DFT results

We ran r²SCAN+rVV10 on SnBiBS4 (space group P21) (at 300 K) and found that its median group velocity of heat-carrying phonons along the direction of highest thermal conductivity is 1.3 km s⁻¹ and its median lifetime of phonons carrying heat along the best-conducting direction is 5.3 ps.

We ran r2SCAN on Zn3ScGaO6 (space group R3m) (at 600 K) and found that its median heat-carrier speed in the least thermally conductive direction is 2.5 km s⁻¹ and its κ-weighted median phonon lifetime for transport along the least conductive direction is 21 ps.

We ran r²SCAN+U on stibivanite (VSb2O5) (space group C2/c) (at 300 K) and found that its median heat-carrier speed in the least thermally conductive direction is 1.2 km s⁻¹ and its κ-weighted median phonon lifetime for transport along the least conductive direction is 8.0 ps.

When hexagonal lanthanum bromide (space group P63/m) (at 300 K) is calculated with r²SCAN+rVV10, the median group velocity of heat-carrying phonons along the direction of highest thermal conductivity is 1.4 km s⁻¹ and the median lifetime of phonons carrying heat along the best-conducting direction is 4.5 ps.

We ran r²SCAN+rVV10 on HgLiCsS2 (space group Cmme) (at 300 K) and found that its median group velocity of heat-carrying phonons along the direction of highest thermal conductivity is 1.2 km s⁻¹ and its median lifetime of phonons carrying heat along the best-conducting direction is 8.0 ps.

When KIn(CO3)2 (space group R-3) (at 300 K) is calculated with r2SCAN, the median group velocity of heat-carrying phonons along the direction of highest thermal conductivity is 2.3 km s⁻¹ and the median lifetime of phonons carrying heat along the best-conducting direction is 5.4 ps.

When CrAsS3 (space group Pnma) (at 300 K) is calculated with r²SCAN+rVV10, the median group velocity of heat-carrying phonons along the direction of highest thermal conductivity is 2.3 km s⁻¹ and the median lifetime of phonons carrying heat along the best-conducting direction is 8.4 ps.

When Sn2ZrSe4 (space group Pbam) (at 300 K) is calculated with r²SCAN+rVV10, the median heat-carrier speed in the least thermally conductive direction is 0.65 km s⁻¹ and the κ-weighted median phonon lifetime for transport along the least conductive direction is 5.9 ps.

When wolframite-type manganese molybdate (at 600 K) is calculated with r²SCAN+U, the median group velocity of heat-carrying phonons along the direction of highest thermal conductivity is 2.3 km s⁻¹ and the median lifetime of phonons carrying heat along the best-conducting direction is 1.4 ps.

We ran r2SCAN on CuSrO2 (space group Cmcm) (at 600 K) and found that its median group velocity of heat-carrying phonons along the direction of highest thermal conductivity is 2.7 km s⁻¹ and its median lifetime of phonons carrying heat along the best-conducting direction is 3.4 ps.

When titanium(IV) sulfite (space group P21/c) (at 300 K) is calculated with r²SCAN+U, the median heat-carrier speed is 2.4 km s⁻¹.

We ran r²SCAN+rVV10 on ScLuRb2S4 (space group P-3m1) (at 300 K) and found that its median group velocity of heat-carrying phonons along the direction of highest thermal conductivity is 1.6 km s⁻¹ and its median lifetime of phonons carrying heat along the best-conducting direction is 11 ps.

When K3Ni2F7 (space group I4/mmm) (at 300 K) is calculated with r²SCAN+U, the median group velocity of heat-carrying phonons along the direction of highest thermal conductivity is 2.2 km s⁻¹ and the median lifetime of phonons carrying heat along the best-conducting direction is 2.8 ps.

When SiAsSe (space group Pnna) (at 300 K) is calculated with r²SCAN+rVV10, the median heat-carrier speed in the least thermally conductive direction is 1.3 km s⁻¹ and the κ-weighted median phonon lifetime for transport along the least conductive direction is 55 ps.

We ran r²SCAN+rVV10 on CsCeCuS3 (space group Cmcm) (at 300 K) and found that its median group velocity of heat-carrying phonons along the direction of highest thermal conductivity is 1.3 km s⁻¹ and its median lifetime of phonons carrying heat along the best-conducting direction is 11 ps.

We ran r2SCAN on indium vanadate (space group Pnc2) (at 300 K) and found that its median group velocity of heat-carrying phonons along the direction of highest thermal conductivity is 2.8 km s⁻¹ and its median lifetime of phonons carrying heat along the best-conducting direction is 7.2 ps.